| crystal | space group | functional | result |
|---|---|---|---|
| GeIr2SiY | P4/nmm | DFT-r2SCAN | shear modulus 67.4 GPa; Young's modulus 180 GPa; Poisson ratio 0.34; density 11.2 g/cm³; hydrostatic bulk modulus 186 GPa; universal anisotropy index 0.03 |
| spinel Sc2Se4Zn | - | DFT-r2SCAN | shear modulus 29.8 GPa; Young's modulus 78.2 GPa; Poisson ratio 0.31; density 4.70 g/cm³; hydrostatic bulk modulus 68.5 GPa; universal anisotropy index 0.32 |
| SrZnSn(PO4)2 | P-1 | DFT-r2SCAN | shear modulus 25.5 GPa; Young's modulus 63.8 GPa; Poisson ratio 0.25; density 4.11 g/cm³; hydrostatic bulk modulus 38.1 GPa; universal anisotropy index 1.2 |
| As2CaCuNi | I-4m2 | DFT-r2SCAN | shear modulus 40.2 GPa; Young's modulus 105 GPa; Poisson ratio 0.30; density 6.14 g/cm³; hydrostatic bulk modulus 88.7 GPa; universal anisotropy index 0.51 |
| Se2Te | P21 | r2SCAN+rVV10 | shear modulus 7.2 GPa; Young's modulus 18.9 GPa; Poisson ratio 0.32; density 5.07 g/cm³; hydrostatic bulk modulus 15.3 GPa; universal anisotropy index 2.6 |
| C3SiZr4 | P63/mmc | DFT-r2SCAN | shear modulus 134 GPa; Young's modulus 323 GPa |
| Ba2InNbO6 | Fm-3m | DFT-r2SCAN | shear modulus 87.3 GPa; Young's modulus 221 GPa; Poisson ratio 0.26; density 6.70 g/cm³; hydrostatic bulk modulus 157 GPa; universal anisotropy index 0.00 |
| CuAu6Zn | P4/mmm | DFT-r2SCAN | shear modulus 20.5 GPa; Young's modulus 58.9 GPa; Poisson ratio 0.44; density 16.6 g/cm³; hydrostatic bulk modulus 152 GPa; universal anisotropy index 0.63 |
| CaMn2Si2 | I4/mmm | DFT-r2SCAN | shear modulus 58.6 GPa; Young's modulus 138 GPa; Poisson ratio 0.18; density 3.89 g/cm³; hydrostatic bulk modulus 70.3 GPa; universal anisotropy index 0.09 |
| Nb7V | I4/mmm | DFT-r2SCAN | shear modulus 33.4 GPa; Young's modulus 93.8 GPa; Poisson ratio 0.40; density 8.26 g/cm³; hydrostatic bulk modulus 161 GPa; universal anisotropy index 1.4 |
| Ag8Se | Cmmm | DFT-r2SCAN | shear modulus 23 GPa; Young's modulus 63 GPa |
| O4Rh2Zn spinel | - | r2SCAN+rVV10 | shear modulus 61 GPa; Young's modulus 167 GPa |
| MnCo6As4 | P-6m2 | DFT-r2SCAN | shear modulus 66 GPa; Young's modulus 175 GPa |
| Cs4InBr5 | I4 | r2SCAN+rVV10 | shear modulus 5.0 GPa; Young's modulus 13.3 GPa; Poisson ratio 0.32; density 3.94 g/cm³; hydrostatic bulk modulus 12.1 GPa; universal anisotropy index 6.6 |
| Au5RhSc6 | Cmmm | DFT-r2SCAN | shear modulus 38.4 GPa; Young's modulus 104 GPa; Poisson ratio 0.35; density 9.91 g/cm³; hydrostatic bulk modulus 118 GPa |
| β1-NiZn | P4/mmm | DFT-r2SCAN | shear modulus 70 GPa; Young's modulus 186 GPa |
| Li4Sr2CaGe2N6 | Cm | DFT-r2SCAN | shear modulus 62 GPa; Young's modulus 146 GPa |
| GeSe2Zn | P3m1 | r2SCAN+rVV10 | shear modulus 26.6 GPa; Young's modulus 68.1 GPa; Poisson ratio 0.28; density 5.31 g/cm³; hydrostatic bulk modulus 51.1 GPa; universal anisotropy index 0.88 |
| Y4Mg3Ni | P4/mmm | DFT-r2SCAN | shear modulus 22.0 GPa; Young's modulus 57.5 GPa; Poisson ratio 0.31; density 3.99 g/cm³; hydrostatic bulk modulus 48.6 GPa; universal anisotropy index 1.8 |
| Cr2Rh9W | R3m | DFT-r2SCAN | shear modulus 137 GPa; Young's modulus 349 GPa; Poisson ratio 0.27; density 12.2 g/cm³; hydrostatic bulk modulus 257 GPa; universal anisotropy index 0.18 |
| Cs2Au2ZrTe4 | C222 | r2SCAN+rVV10 | shear modulus 15.1 GPa; Young's modulus 38.1 GPa; Poisson ratio 0.26; density 6.66 g/cm³; hydrostatic bulk modulus 26.5 GPa; universal anisotropy index 0.29 |
| In4O9Sb2 | Pbam | DFT-r2SCAN | shear modulus 37 GPa; Young's modulus 96 GPa |
| CaCu2Sn2Y | P-3m1 | DFT-r2SCAN | shear modulus 38.9 GPa; Young's modulus 96.3 GPa; Poisson ratio 0.24; density 6.07 g/cm³; hydrostatic bulk modulus 56.7 GPa; universal anisotropy index 0.90 |
| MnO4Sn | Cmmm | r2SCAN+U | shear modulus 110 GPa; Young's modulus 283 GPa; Poisson ratio 0.29; density 6.15 g/cm³; hydrostatic bulk modulus 218 GPa; universal anisotropy index 2.0 |